DFT results

Formula, Symmetry, Theory, Result
zinc-blende BeS, -, PET-MAD-S 1.6+D3(BJ) (machine-learned potential), unit cell volume 113.6 Å³; number of formula units Z 4
trigonal InBNP, #156, PET-OMAD-S (machine-learned potential), unit cell volume (Z = 1) 54.99 Å³
monoclinic Zr2HfWN4, #12, SevenNet-l3i5 (machine-learned potential), conventional cell volume 187.0 Å³; number of formula units Z 2
rhombohedral SnZrCl6, #148, DFT (LDA), volume of the unit cell (hexagonal axes) 585.1 Å³; number of atoms in the cell 24; volume per atom 24.38 Å³
rhombohedral Ga5PAs4, #160, PBE+D3(BJ), volume of the conventional unit cell (hexagonal axes) 682.0 Å³; number of formula units Z 3
orthorhombic Cr2SI3, #46, r2SCAN+rVV10, unit cell volume 671.3 Å³; number of atoms in the cell 24
Ba3AlN3, P63/m, DFT (r2SCAN), unit-cell volume 324.5 Å³; number of formula units Z 2; volume per atom 23.18 Å³
orthorhombic CaMgZr2O6, #31, MACE-MPA-0 (machine-learned potential), cell volume V 253.1 Å³; number of formula units Z 2
Ba2AlO4, I4/mmm, r2SCAN+SOC, unit cell volume 204.8 Å³; number of formula units Z 2
tetragonal ZrV4Ru5, #123, DFT (PBEsol), unit cell volume 139.4 Å³; number of atoms in the cell 10; volume per atom 13.94 Å³
3C-SiC, F-43m, MACE-MPA-0+D3(BJ) (machine-learned potential), volume of the unit cell (Z = 4) 82.66 Å³
SrCaTi2O6, I-42m, rigid-ion Morse (force field), cell volume V 234.1 Å³; number of formula units Z 2